Compound; Space group; Functional; Result
rhombohedral calcium zinc platinum oxide CaZnPt3O8; R3m; DFT-PBE; "volume of the conventional unit cell (hexagonal axes, Z = 3) 500.4 Å³; volume per atom 12.83 Å³"
Cu2Al2Se3S; C2; DFT (r2SCAN); "conventional cell volume 331.8 Å³; number of formula units Z 2"